When Mg1 S1 Sc3 in Pm3̄m is calculated with r²SCAN, the ħω_p (intraband, unscreened) is 2.57 eV, the lowest volume plasmon energy Ep is 8.05 eV, the solar absorptance of an opaque sample is 50 %, the visible light transmittance of a 10 nm film is 30 % and the mean interband ε″ (800–2500 nm) is 22.

We ran r2SCAN+SOC on n-type carriers in TlSe-type thallium indium diselenide (remark: The undoped crystal's own electrons and holes change the coefficient by 10 μV/K or more up to 10¹⁸ per cm³ at 900 K, and the second set's often at heavier doping and lower temperature too. Those values hang on the gap, and on giving electrons and holes the same relaxation time. r2SCAN usually makes a gap too narrow. HSE06 gives these bands a gap of 0.89 eV) and found that its thermopower S with 1e+18 carriers/cm³ at 300 K is -398 uV/K, its thermopower S with 1e+19 carriers/cm³ at 300 K is -209 uV/K and its thermopower S with 1e+20 carriers/cm³ at 300 K is -76 uV/K.